{"compound": "Ag(AsF6)F", "space_group": "Pnma, orthorhombic", "method": "r²SCAN", "magnetic moment [μ_B/atom]": 0.00}